According to r2SCAN, Rh3Nd2Ge5 (Ibam, orthorhombic) has an avg. Bader charge (Nd) of 1.59 e, an avg. Bader charge (Rh) of -0.82 e and an avg. Bader charge (Ge) of -0.14 e.
According to r²SCAN+U, Mn2O9P2 (Pnma, orthorhombic) has an avg. Bader charge (Mn) of 2.09 e, an avg. Bader charge (P) of 3.88 e and an avg. Bader charge (O) of -1.33 e.
At the r2SCAN level, Sn2Hf2Sc2N (I4/mmm, tetragonal) shows an avg. Bader charge (Sc) of 1.50 e, an avg. Bader charge (Hf) of 1.27 e, an avg. Bader charge (Sn) of -1.76 e and an avg. Bader charge (N) of -2.02 e.